orthorhombic EuCuSn2 intermetallic (Cmcm); DFT (r2SCAN); magnitude of the Eu spin magnetic moment with spin-orbit coupling 6.83 μ_B
CoRu3Ir12 (P4/mmm); DFT (r2SCAN); magnitude of the Co spin magnetic moment with spin-orbit coupling 2.02 μ_B
orthorhombic strontium chromium tantalum oxide Sr4CrTaO8 (Cmmm); r²SCAN+U; magnitude of the Cr spin magnetic moment with spin-orbit coupling 2.37 μ_B
tetragonal VCrIr2 intermetallic (P4/mmm); DFT (r2SCAN); magnitude of the Cr spin magnetic moment with spin-orbit coupling 2.54 μ_B
monoclinic silver mercury nickel fluoride AgHgNiF6 (C2/c); r²SCAN+U; magnitude of the Ag spin magnetic moment with spin-orbit coupling 0.54 μ_B; magnitude of the Ni spin magnetic moment with spin-orbit coupling 1.69 μ_B
monoclinic sodium thallium ruthenium chloride NaTlRuCl6 (C2); r²SCAN+rVV10; magnitude of the Ru spin magnetic moment with spin-orbit coupling 1.29 μ_B